| compound | symmetry | method | DOS at EF [per eV per atom] |
|---|---|---|---|
| CaMn6As4 | P-6m2 | r2SCAN | 0.098 |
| Sr2CoO4 | Pmmn | r2SCAN+U | 0.047 |
| cubic Zr4Fe7Si6 | Im-3m, cubic | r2SCAN | 0.42 |
| orthorhombic MgGa2 | Pbam, orthorhombic | r2SCAN | 0.26 |
| Rh2SnBi | Pmc21 | r2SCAN | 0.21 |
| orthorhombic SrRhSb | Pnma, orthorhombic | r2SCAN | 0.60 |
| orthorhombic LaY2Mg3Ir3 | Amm2, orthorhombic | r2SCAN | 0.51 |
| orthorhombic Sr3Rh3P2 | Pnma, orthorhombic | r2SCAN | 0.35 |
| monoclinic La8As3Se4 | C2/m, monoclinic | r2SCAN+rVV10 | 0.45 |
| monoclinic Rb3NpV2Se6 | C2/m, monoclinic | r2SCAN+rVV10 | 0.58 |
| hexagonal Y3Zr4 | P63/m, hexagonal | r2SCAN | 1.22 |
| orthorhombic MnScSn2Te5 | Cmc21, orthorhombic | r2SCAN+rVV10 | 0.30 |
| tetragonal Sr2Zn3AlGe4 | P-4m2, tetragonal | r2SCAN | 0.15 |
| monoclinic Cu3Au4Zn2 | C2/m, monoclinic | r2SCAN | 0.24 |
| monoclinic Ba8PtAg2Au | P2/m, monoclinic | r2SCAN | 0.83 |
| tetragonal YMg2Al5 | I4/mmm, tetragonal | r2SCAN | 0.36 |
| tetragonal Ag4SbSe | P4/mmm, tetragonal | r2SCAN | 0.17 |
| orthorhombic La2Pt3Al5 | Cmc21, orthorhombic | r2SCAN | 0.53 |
| trigonal CrAm6Si2S14 | P3, trigonal | r2SCAN | 0.46 |
| Mg3Ni4Ge4 | Immm | r2SCAN | 0.40 |
| CeBeH5 | Imm2 | r2SCAN | 0.071 |
| cubic CoPtZnGa | F-43m, cubic | r2SCAN | 0.21 |
| orthorhombic Ca3IrAg2 | Cmmm, orthorhombic | r2SCAN | 0.35 |
| hexagonal Y3Mg3PtAu2 | P-62m, hexagonal | r2SCAN | 0.84 |
| hexagonal Y8Co | P-62m, hexagonal | r2SCAN | 0.68 |
| orthorhombic BaSrGaAl | Amm2, orthorhombic | r2SCAN | 0.98 |
| orthorhombic La3Fe2Si7 | Cmmm, orthorhombic | r2SCAN | 0.38 |
| hexagonal UCoSn | P-62m, hexagonal | r2SCAN | 0.50 |
| rhombohedral Sr2Ag12In5 | R-3m, rhombohedral | r2SCAN | 0.31 |
| tetragonal EuIn | P4/mmm, tetragonal | r2SCAN | 0.90 |
| inverse Heusler TiFe2Co | - | r2SCAN | 0.47 |
| Sr12Au5N2 | C2/m | r2SCAN | 0.39 |